First-principles data

HSE06 predicts that monoclinic OsRb4O4 (No. 12) has a unit cell volume (Z = 2) of 396.0 Å³ and a volume per atom of 22.00 Å³.
PBEsol predicts that CaInAlSe4 (I-4) has a unit-cell volume of 384.8 Å³ and a number of atoms in the cell of 14.
PBEsol predicts that CaLaNi4Ge2 (P-6m2) has a cell volume (Z = 1) of 138.6 Å³.
r2SCAN gives tetragonal MnLi2OSe (No. 139) a unit cell volume of 524.8 Å³, a number of formula units Z of 8 and a volume per atom of 13.12 Å³.
r2SCAN gives monoclinic Sn2CrTi5O (No. 8) a unit cell volume of 277.6 Å³, a number of formula units Z of 2 and a volume per atom of 15.42 Å³.
PBEsol gives monoclinic CuNi2 (No. 10) a unit cell volume (Z = 2) of 63.94 Å³ and a volume per atom of 10.66 Å³.
r²SCAN+rVV10 gives tetragonal Au2Ba3F4 (No. 139) a unit cell volume of 406.1 Å³ and a number of atoms in the cell of 18.
PBEsol gives ScCu2InS4 (I-4) a volume of the unit cell of 329.2 Å³ and a number of atoms in the cell of 16.
r²SCAN+rVV10 gives rhombohedral In2MgSe2S2 (No. 166) a unit cell volume (hexagonal axes, Z = 3) of 535.7 Å³ and a volume per atom of 25.51 Å³.
HSE06 gives tetragonal Al4InN4As (No. 82) a conventional cell volume of 263.8 Å³, a number of atoms in the cell of 20 and a volume per atom of 13.19 Å³.
PET-OMAD-S (machine-learned potential) predicts that cubic SnInNb6 (No. 200) has a unit-cell volume (Z = 1) of 145.6 Å³ and a volume per atom of 18.20 Å³.
SCAN+rVV10 predicts that trigonal In2Pb2STe4 (No. 164) has a unit cell volume of 277.5 Å³ and a number of formula units Z of 1.
r2SCAN gives vacancy-ordered double perovskite Cs2TeBr6 (No. 225) a volume of the conventional unit cell (Z = 4) of 1353 Å³ and a volume per atom of 37.58 Å³.
PBE gives monoclinic SnLi2Se3 (No. 9) a conventional cell volume of 633.1 Å³ and a number of formula units Z of 4.
optB88-vdW gives monoclinic CaSrGe2Se4 (No. 10) a unit cell volume of 208.3 Å³ and a number of atoms in the cell of 8.
r2SCAN predicts that orthorhombic Ti2ScSi6 (No. 63) has a unit cell volume (Z = 4) of 538.9 Å³.